DFT results

compound, space group, method, remark, result
kappa-phase Zr9Re4O3, -, DFT-r2SCAN, -, magnetic moment 0.00 μB/formula unit
barium hydride iodide, "P4/nmm, #129", rev-vdW-DF2, -, total magnetic moment 0.00 μB per formula unit
ErScO2, R-3m, WC, another spin order may be lower, net moment 2.67 μB/formula unit
MnCo2Ge2, "I4/mmm, #139", DFT-PBE, -, total spin moment 3.96 μB/formula unit
Gd3SnC, "Pm-3m, #221", DFT-HSE06, -, net magnetic moment 21.73 μB per formula unit
MnCoGe, "P3m1, #156", DFT-r2SCAN, -, magnetic moment 0.00 μB per formula unit
HfTaFe4, "P-3m1, #164", DFT (LDA), -, total magnetic moment 4.78 μB per formula unit
Ti2TaV3C4, "P-3m1, #164", AM05, another spin order may be lower, net magnetic moment 1.82 μB/formula unit
cobalt tantalate, "C2/m, #12", PW91+U, another spin order may be lower, total spin moment 3.00 μB/formula unit
RbMgAs, "P4/nmm, #129", HSE06+D3, -, magnetic moment 0.00 μB per formula unit
Ni3In2Ga, "P6/mmm, #191", DFT-r2SCAN, -, magnetic moment 0.00 μB per formula unit
Ba4HfSn3O12, "Im-3m, #229", DFT-r2SCAN, -, total magnetic moment per formula unit 0.00 μB